First-principles data

Pb5C2Ge3 (space group I-4m2) | PBE | unit cell volume (Z = 2): 561.4 Å³
PbCd3Se2Te2 (space group Cm) | PBEsol | unit cell volume (Z = 2): 510.6 Å³ | volume per atom: 31.91 Å³
W2MoS4Se2 (space group Cm) | PET-OMat-S+D3(BJ) (machine-learned potential) | unit cell volume: 329.8 Å³ | number of formula units Z: 2
YbPdSn2 (space group Cmcm) | r2SCAN | unit cell volume (16 atoms): 362.1 Å³